DFT results

Task: estimate the r²SCAN with HSE06 band edges result for the P$_\text{Si}$ defect in baghdadite (Ca$_{3}$ZrSi$_{2}$O$_{9}$) (site 4e at 0.4 0.14 0.81) (remark: further charges may be stable).
Answer: photoluminescence linewidth at 300 K for recombination of a valence-band hole with the defect in charge state 0 0.73 eV